{"formula": "intermetallic MgMnRh2", "sg": "Fm-3m", "case": "double counting: fixed, kelvin: 600", "xc": "PBEsol+DMFT at 600 K with a fixed double counting", "smaller of the magnetic-ion shares of the valence and conduction band edge states in DMFT, taken as 0 when no gap exists or a wide band sets it [%]": 0.0}
{"formula": "CuFeCr4S8", "sg": "F-43m", "case": "double counting: fixed, kelvin: 600", "xc": "PBEsol+DMFT at 600 K with a fixed double counting", "smaller of the magnetic-ion shares of the valence and conduction band edge states in DMFT, taken as 0 when no gap exists or a wide band sets it [%]": 0.0}
{"formula": "iron cobalt germanide Fe2Co2Ge", "sg": "R-3m", "case": "double counting: fixed, kelvin: 600", "xc": "PBEsol+DMFT at 600 K with a fixed double counting", "smaller of the magnetic-ion shares of the valence and conduction band edge states in DMFT, taken as 0 when no gap exists or a wide band sets it [%]": 0.0}
{"formula": "iron niobium iodide FeNbI6", "sg": "P-31m", "case": "j: 0.3, double counting: following, kelvin: 600", "xc": "PBEsol+DMFT at 600 K with J = 0.3 eV", "smaller of the magnetic-ion shares of the valence and conduction band edge states in DMFT, taken as 0 when no gap exists or a wide band sets it [%]": 11}
{"formula": "AgHF3", "sg": "Pnma", "case": "double counting: following, kelvin: 600", "xc": "PBEsol+DMFT at 600 K", "smaller of the magnetic-ion shares of the valence and conduction band edge states in DMFT, taken as 0 when no gap exists or a wide band sets it [%]": 66}
{"formula": "LaYFe4", "sg": "F-43m", "case": "double counting: fixed, kelvin: 600", "xc": "PBEsol+DMFT at 600 K with a fixed double counting", "smaller of the magnetic-ion shares of the valence and conduction band edge states in DMFT, taken as 0 when no gap exists or a wide band sets it [%]": 0.0, "DMFT average long-lived local moment per Fe atom [μB]": 1.6}
{"formula": "Ba2NiPoO6", "sg": "Fm-3m", "case": "double counting: following, kelvin: 600", "xc": "PBEsol+DMFT at 600 K", "smaller of the magnetic-ion shares of the valence and conduction band edge states in DMFT, taken as 0 when no gap exists or a wide band sets it [%]": 11}
{"formula": "lithium calcium manganese nitride Li3CaMnN3", "sg": "R-3", "case": "j: 0.45, double counting: following, kelvin: 600", "xc": "PBEsol+DMFT at 600 K with J = 0.45 eV", "smaller of the magnetic-ion shares of the valence and conduction band edge states in DMFT, taken as 0 when no gap exists or a wide band sets it [%]": 0.0}
{"formula": "NiPd2Au", "sg": "P4/mmm", "case": "double counting: fixed, kelvin: 600", "xc": "PBEsol+DMFT at 600 K with a fixed double counting", "smaller of the magnetic-ion shares of the valence and conduction band edge states in DMFT, taken as 0 when no gap exists or a wide band sets it [%]": 0.0}
{"formula": "copper magnesium oxide Cu2MgO4", "sg": "Fd-3m", "case": "double counting: following, kelvin: 600", "xc": "PBEsol+DMFT at 600 K with no U on the anions", "smaller of the magnetic-ion shares of the valence and conduction band edge states in DMFT, taken as 0 when no gap exists or a wide band sets it [%]": 0.0}
{"formula": "wolframite-type ferrous molybdate", "sg": "P2/c", "case": "double counting: following, kelvin: 600", "xc": "PBEsol+DMFT at 600 K", "smaller of the magnetic-ion shares of the valence and conduction band edge states in DMFT, taken as 0 when no gap exists or a wide band sets it [%]": 13}
{"formula": "ilmenite cobalt titanium trioxide", "xc": "PBEsol+DMFT at 600 K", "smaller of the magnetic-ion shares of the valence and conduction band edge states in DMFT, taken as 0 when no gap exists or a wide band sets it [%]": 2, "DMFT average long-lived local moment per Co atom [μB]": 2.9}
{"formula": "cesium iron zinc arsenide CsFe2Zn2As3", "sg": "P4mm", "case": "double counting: following, kelvin: 600", "xc": "PBEsol+DMFT at 600 K", "smaller of the magnetic-ion shares of the valence and conduction band edge states in DMFT, taken as 0 when no gap exists or a wide band sets it [%]": 0.0}
{"formula": "barium manganese nitride Ba3MnN3", "sg": "P63/m", "case": "double counting: fixed, kelvin: 600", "xc": "PBEsol+DMFT at 600 K with a fixed double counting", "smaller of the magnetic-ion shares of the valence and conduction band edge states in DMFT, taken as 0 when no gap exists or a wide band sets it [%]": 0.0}
{"formula": "dolomite-type LuCr(BO3)2", "case": "double counting: following, kelvin: 600", "xc": "PBEsol+DMFT at 600 K", "smaller of the magnetic-ion shares of the valence and conduction band edge states in DMFT, taken as 0 when no gap exists or a wide band sets it [%]": 78, "DMFT average long-lived local moment per Cr atom [μB]": 3.0}
{"formula": "manganomanganic oxide", "sg": "I41/amd", "case": "double counting: following, kelvin: 600", "xc": "PBEsol+DMFT at 600 K", "smaller of the magnetic-ion shares of the valence and conduction band edge states in DMFT, taken as 0 when no gap exists or a wide band sets it [%]": 63, "DMFT average long-lived local moment per Mn atom [μB]": 4.2}
{"formula": "YNi4As2", "sg": "P42/mnm", "xc": "PBEsol+DMFT at 600 K with a fixed double counting", "smaller of the magnetic-ion shares of the valence and conduction band edge states in DMFT, taken as 0 when no gap exists or a wide band sets it [%]": 0.0}
{"formula": "strontium nickel silicide SrNi2Si", "sg": "Pmmn", "case": "double counting: fixed, kelvin: 600", "xc": "PBEsol+DMFT at 600 K with a fixed double counting", "smaller of the magnetic-ion shares of the valence and conduction band edge states in DMFT, taken as 0 when no gap exists or a wide band sets it [%]": 0.0}
{"formula": "intermetallic ThCo3Ni2", "sg": "P6/mmm", "case": "double counting: fixed, kelvin: 600", "xc": "PBEsol+DMFT at 600 K with a fixed double counting", "smaller of the magnetic-ion shares of the valence and conduction band edge states in DMFT, taken as 0 when no gap exists or a wide band sets it [%]": 0.0}
{"formula": "nickel iron oxide Ni3Fe3O8", "sg": "R-3m", "case": "double counting: fixed, kelvin: 1200", "xc": "PBEsol+DMFT at 1200 K with a fixed double counting", "smaller of the magnetic-ion shares of the valence and conduction band edge states in DMFT, taken as 0 when no gap exists or a wide band sets it [%]": 0.0}
{"formula": "strontium chromium ruthenium oxide Sr2CrRuO6", "sg": "Cmc21", "case": "double counting: following, kelvin: 600", "xc": "PBEsol+DMFT at 600 K", "smaller of the magnetic-ion shares of the valence and conduction band edge states in DMFT, taken as 0 when no gap exists or a wide band sets it [%]": 42}
{"formula": "francium iron tin oxide FrFeSn2O6", "sg": "P-1", "case": "double counting: following, kelvin: 600", "xc": "PBEsol+DMFT at 600 K", "smaller of the magnetic-ion shares of the valence and conduction band edge states in DMFT, taken as 0 when no gap exists or a wide band sets it [%]": 1}
{"formula": "manganese iron aluminum boride MnFeAlB2", "sg": "Cmcm", "case": "double counting: fixed, kelvin: 600", "xc": "PBEsol+DMFT at 600 K with a fixed double counting", "smaller of the magnetic-ion shares of the valence and conduction band edge states in DMFT, taken as 0 when no gap exists or a wide band sets it [%]": 0.0}
{"formula": "trinickel boride", "sg": "Pnma", "case": "double counting: fixed, kelvin: 600", "xc": "PBEsol+DMFT at 600 K with a fixed double counting", "smaller of the magnetic-ion shares of the valence and conduction band edge states in DMFT, taken as 0 when no gap exists or a wide band sets it [%]": 0.0}